Compound  Space group  Theory  Result
Lu4Ta12O35S  Cm  r2SCANh  volume of the unit cell 1278 Å³; number of formula units Z 2
NiCo2Si3  C2/m, No. 12  HSE06  cell volume V (12 atoms) 129.7 Å³
VScBa2N4  P4mm, No. 99  PBE  volume of the unit cell 133.0 Å³; number of atoms in the cell 8
Al2AgNaS4  I-4, No. 82  r2SCAN+rVV10  unit-cell volume (Z = 2) 346.3 Å³
Li8Th3ZrTe12  P2  r2SCAN  unit cell volume 755.3 Å³; number of formula units Z 1
Ba2NiGe  Cm  r2SCAN  conventional cell volume (Z = 2) 290.0 Å³; volume per atom 36.25 Å³
Ag2ZrLaSb2  P-3m1, No. 164  r2SCAN  unit cell volume 143.5 Å³; number of formula units Z 1
MgBa5  C2/m, No. 12  HSE06  unit cell volume 709.3 Å³; number of atoms in the cell 12
CaF2-type CoSi2  -  rVV10  conventional cell volume (Z = 4) 156.7 Å³
Al8Cu4NiCoPt2  Fmm2, No. 42  PBE  cell volume 856.3 Å³; number of formula units Z 4
Zr3AlN  Cmcm  MACE-MPA-0 (machine-learned potential)  unit cell volume 346.1 Å³; number of formula units Z 4
open-framework Si (Si24)  Cmcm  PET-OMat-S (machine-learned potential)  volume of the unit cell 528.4 Å³; number of atoms in the cell 24